crystal & symmetry & functional & remark & result \\
\hline
ZrTiH2 & Pm & DFT-PBE & - & unit cell volume 139.2 Å³; number of atoms in the cell 12; volume per atom 11.60 Å³ \\
B3 AlP & - & PET-OMat-S (machine-learned potential) & - & unit cell volume 167.1 Å³; number of formula units Z 4 \\
Ba₄BiTe₂Br & I4/mmm & DFT-PBEsol & - & unit-cell volume (Z = 2) 663.7 Å³ \\
K5CuO2Te & P4/mmm & PET-MAD-S 1.6 (machine-learned potential) & - & unit cell volume 256.1 Å³; number of formula units Z 1 \\
HfTi₃CN₃ & Pm-3m & DFT-PBEsol & - & unit cell volume (8 atoms) 80.33 Å³ \\
Y₂AsN & P4/mmm & DFT-PBEsol & - & conventional cell volume 77.41 Å³; number of atoms in the cell 4; volume per atom 19.35 Å³ \\
Sn₅S₆ & C2/m & r2SCAN+rVV10 & - & unit cell volume (22 atoms) 569.8 Å³; volume per atom 25.90 Å³ \\
InGaN₂ & Pm & DFT (LDA) & - & cell volume V (16 atoms) 210.0 Å³ \\
In₂Sn₂BiSb & P-4m2 & SOGGA & - & volume of the unit cell (6 atoms) 187.9 Å³ \\
WTi2 & P-1 & PET-MAD-S 1.6 (machine-learned potential) & - & volume of the conventional unit cell (Z = 2) 99.50 Å³; volume per atom 16.58 Å³ \\
Ti₃PdZn₂ & P4mm & DFT-r2SCAN & - & unit cell volume 92.70 Å³; number of atoms in the cell 6 \\
LiMnC₂O₆ & R32 & PET-OMat-S (machine-learned potential) & - & conventional cell volume (hexagonal axes) 309.5 Å³; number of formula units Z 3 \\
BaCuScS₃ & Cmcm & DFT-r2SCAN & - & unit-cell volume 513.4 Å³; number of atoms in the cell 24; volume per atom 21.39 Å³ \\
BaF₄ & R-3m & DFT-r2SCAN & - & conventional cell volume (hexagonal axes) 210.8 Å³; number of formula units Z 3 \\
LiSiNO & Pca2₁ & DFT-PBEsol & - & unit cell volume 157.2 Å³; number of formula units Z 4; volume per atom 9.824 Å³ \\
LuCo₃ & R-3m & B3LYP & - & cell volume V (hexagonal axes, Z = 9) 546.8 Å³ \\
SrMg₅Sb₄ & P-3m1 & DFT-PBEsol & - & conventional cell volume 277.5 Å³; number of atoms in the cell 10 \\
U₂Co₃Si & P6₃/mmc & MACE-MPA-0 (machine-learned potential) & - & cell volume 166.9 Å³; number of formula units Z 2 \\
PdPtNi₆ & P4/mmm & DFT-PBEsol & - & conventional cell volume (8 atoms) 92.85 Å³ \\
Mn₂Ga & Fmmm & SevenNet-l3i5 (machine-learned potential) & - & conventional cell volume (Z = 8) 324.9 Å³; volume per atom 13.54 Å³ \\
Cu₃Au₃As₂ & Fmmm & r2SCAN+D3(BJ) & - & conventional cell volume 821.0 Å³; number of formula units Z 4 \\
baddeleyite-type TiO₂ & P2₁/c & optB86b-vdW+U & - & conventional cell volume 119.6 Å³; number of formula units Z 4 \\
Hf₂AlSi & P2₁/m & DFT-r2SCAN & - & unit cell volume 143.9 Å³; number of formula units Z 2 \\
K3Ta2AsS11 & Cc & B3LYP & it relaxed far from the starting structure & unit cell volume (68 atoms) 1928 Å³; volume per atom 28.36 Å³ \\